DFT results

derived from HSE06, and from a hydrogen-like model (on r2SCAN+rVV10's band mass), and from the study of a defect (r2SCAN+rVV10, against HSE06's band edges) predicts that O substituting for N in tetragonal Zn2InSbN4 (I-4) has a formation energy of the ionized donor at the CBM of 0.43 eV.

r²SCAN gives Ca3Be2TiSi2As6O20 (P-3c1) an energy separation ΔE to the next valence band of 0.21 eV.

r²SCAN gives In5Sn2Bi (Pbam) an average volume of indium atoms by Bader partitioning of 26.8 Å³, an average volume of tin atoms by Bader partitioning of 30.7 Å³ and an average volume of bismuth atoms by Bader partitioning of 36.9 Å³.

r²SCAN predicts that hexagonal Ti6Si2B (P-62m) has a temperature coefficient of resistivity at 300 K of 0.41 % per K, a specific electrical resistance at 77 K of 2.3 μΩ-cm, an electrical resistivity ρ at 300 K of a 8 nm wire oriented along the most favourable of the three axes of 19 μΩ-cm, a 300 K current-weighted mean free path of conduction electrons of 6.6 nm, a Drude scattering time τ at 300 K of 20 fs and a Wiedemann–Franz electronic thermal conductivity at 300 K of 26 W m-1 K-1.

r2SCAN+U predicts that Sr2FeSbO6 (Fm-3m) has a magnetic moment per atom of 0.00 μ_B/atom.

r²SCAN gives monoclinic SiPN3 (P2_1) (at a temperature of 600 K) a third- to second-order force ratio F3/F2 in percent at classical thermal displacements of 15, a % of heat-carrying phonon scattering from 4ph processes of 9 and an off-diagonal contribution to lattice thermal conductivity in percent of 1.

EAM (force field) predicts that Ag3CuAl4 (Pmmm) has a compression modulus of 114 GPa.

r²SCAN predicts that hexagonal Ti3NiRh2Ga3 (P-62m) has an unscreened plasma frequency of 1.49 eV, an rms band velocity at the Fermi level of 2.52 ×10⁵ m/s, a ρ0λ product of 56.8 ×10⁻¹⁶ Ω m², a plasma frequency along the direction where it is lowest of 0.79 eV, a largest principal value of ωp of 2.33 eV and a ρ0λ along the best axis of 24.4 ×10⁻¹⁶ Ω m².

HSE gives F substituting for Te in orthorhombic KNaTe (Pnma) a donor level (+/0) above Ev of 2.19 eV and a donor level (+/0) below Ec of 0.71 eV.

r2SCAN+rVV10 predicts that the hexagonal CaAgP (10-10)/tetragonal Cs2HgO2 (001) interface has a work of separation (WoS) of 0.72 J/m², a smallest cross-interface atomic separation of 2.23 angstrom and an interface dipole barrier of 3.06 eV.

r2SCAN + spin-orbit coupling predicts that C9H10Br2O (P-1) has a magnitude of the valence-band spin splitting of 0.00 meV, a valence-band spin-splitting coefficient α of 0.00 eV Å, a SOC-induced conduction-band spin splitting of 0.00 meV and a k-linear conduction-band spin-splitting coefficient of 0.00 eV Å.

r²SCAN gives monoclinic Ni8Ga2Sb (C2/m) an electron occupation of the 3d subshell per nickel atom of 8.9, a mean energy of the filled nickel 3d states measured from the Fermi level of -1.87 eV, an electron occupation of the 4s subshell per gallium atom of 1.2, a mean energy of the filled gallium 4s states measured from the Fermi level of -7.68 eV, an electron occupation of the 4p subshell per gallium atom of 2.6 and a mean energy of the filled gallium 4p states measured from the Fermi level of -4.31 eV.